Computed values

r²SCAN run on tetragonal CuInSiTe4 (I-4) finished: ordinary refractive index = 3.124, refractive index n_c (E ∥ c) = 3.126
r²SCAN run on tetragonal Zr2FePdBi2 (I-42d) finished: ordinary refractive index = 4.537, refractive index n_c (E ∥ c) = 4.550
r²SCAN run on orthorhombic Zr3WN6 (Cmc21) finished: refractive index for light polarized along the a axis = 2.938, refractive index for light polarized along the b axis = 2.857, refractive index n_c (E ∥ c) = 3.054
r²SCAN run on Ag2Al2Se3S (C2) finished: n for E ∥ (θ = 75° from z, φ = 0° from x) = 2.379, n for E ∥ (θ = 15° from z, φ = 180° from x) = 2.445, refractive index for light polarized along the b axis = 2.459
r²SCAN run on keatite SiO2 finished: ordinary refractive index = 1.511, refractive index n_c (E ∥ c) = 1.502 [expt.: SiO2 (cristobalite (low, tetragonal)): refractive index 1.487 (at 589 nm, in the basal plane); SiO2 (hexagonal): refractive index 1.5282 (single crystal, at 2053.1 nm, along c, 291 K)]
r²SCAN run on trigonal Li2SrSiO4 (P3121) finished: ordinary refractive index = 1.680, refractive index n_c (E ∥ c) = 1.684
r²SCAN run on PON (I212121) finished: refractive index for light polarized along the a axis = 1.678, refractive index for light polarized along the b axis = 1.816, refractive index n_c (E ∥ c) = 1.733
r2SCAN and r2SCAN+rVV10 run on monoclinic Ag2Ga2TeSe3 (C2) finished: n for E ∥ (θ = 81° from z, φ = 180° from x) = 2.860, refractive index for light polarized along the b axis = 2.881, n for E ∥ (θ = 9° from z, φ = 0° from x) = 2.903
r²SCAN run on wurtzite LiI finished: ordinary refractive index = 1.749, refractive index n_c (E ∥ c) = 1.757 [expt.: LiI (Fm-3m): refractive index 1.955 (at 589 nm, 298 K); LiI (NaCl type, Fm-3m): refractive index 1.96 (single crystal, at 470 nm)]